At the PBEsol level, B2PAs in I-42d shows an entropy at 298.15 K of 51.76 J/(mol K).

At the PET-OMAD-S (machine-learned potential) level, ordered In$_{0.5}$Al$_{0.5}$S in I4/mcm, #140 shows an entropy at 298.15 K of 63.70 J/(mol K).

According to PBEsol, Pb1 Sn2 Te3 in P$\bar{3}$m1, #164 has an entropy at 298.15 K of 310.14 J/(mol K).

According to PET-OMAD-S (machine-learned potential), aluminium diboride (AlB2) in P6/mmm, #191 has an entropy at 298.15 K of 35.52 J/(mol K). Experiment gives it a standard entropy of 34.73 J/(mol K) (298.15 K).

According to PBEsol, ordered AlAs$_{0.5}$Sb$_{0.5}$ in R$\bar{3}$m, #166 has an entropy at 298.15 K of 72.56 J/(mol K).

According to PET-OMAD-S (machine-learned potential), Ti2Sn in P63/mmc has an entropy at 298.15 K of 94.41 J/(mol K).

At the PBEsol level, metallic rhodium (Rh) in R$\bar{3}$m, #166 shows an entropy at 298.15 K of 31.54 J/(mol K). In the lab, Rh (fcc, Fm-3m) shows a standard entropy of 31.8 J/(mol K) (298 K).

According to r²SCAN, N2 Sc1 Y1 in P4/nmm, #129 has an entropy at 298.15 K of 75.64 J/(mol K).

At the r²SCAN level, BaAs in P-6m2 shows an entropy at 298.15 K of 90.06 J/(mol K).

At the PET-OMAD-S (machine-learned potential) level, CdPbTe2 in R-3m shows an entropy at 298.15 K of 211.00 J/(mol K).

At the PBEsol level, alpha-quartz silicon dioxide (SiO2) in P3$_{2}$21, #154 shows an entropy at 298.15 K of 44.10 J/(mol K). Experiment gives it a standard entropy of 41.4 J/(mol K) (quartz, 298 K, calorimetry).

At the PBEsol level, Mo3 Nb1 in P4/mmm, #123 shows an entropy at 298.15 K of 113.88 J/(mol K).

At the r²SCAN level, PtO in P42/mmc shows an entropy at 298.15 K of 43.64 J/(mol K).

At the PET-OMAD-S (machine-learned potential) level, Au2 Y1 in I4/mmm, #139 shows an entropy at 298.15 K of 136.20 J/(mol K).

According to PET-OMAD-S (machine-learned potential), NaInSi in P4/nmm has an entropy at 298.15 K of 116.10 J/(mol K).

At the r²SCAN level, B5 N4 P1 in I$\bar{4}$, #82 shows an entropy at 298.15 K of 47.64 J/(mol K).

At the r²SCAN level, SrMg2P2 in P-3m1 shows an entropy at 298.15 K of 133.75 J/(mol K).

According to PET-OMAD-S (machine-learned potential), t-zirconium oxide (ZrO2) has an entropy at 298.15 K of 55.53 J/(mol K). In experiments on ZrO2 (baddeleyite, P21/c), the standard entropy is 50.4 J/(mol K).

At the PET-OMAD-S (machine-learned potential) level, Cs2 Hg1 Sn1 Te4 in I$\bar{4}$2m, #121 shows an entropy at 298.15 K of 421.60 J/(mol K).

According to PBEsol, Al1 As1 Bi1 Ga1 in P3m1, #156 has an entropy at 298.15 K of 147.96 J/(mol K).

At the PET-OMAD-S (machine-learned potential) level, SrAuP in P-6m2 shows an entropy at 298.15 K of 119.31 J/(mol K).

At the PBEsol level, La1 P2 Sc1 in R$\bar{3}$m, #166 shows an entropy at 298.15 K of 114.72 J/(mol K).

At the r²SCAN level, schiavinatoite (BNbO$_{4}$) shows an entropy at 298.15 K of 64.68 J/(mol K).

According to PBEsol, Al1 As1 Ga1 N1 in P3m1, #156 has an entropy at 298.15 K of 99.20 J/(mol K).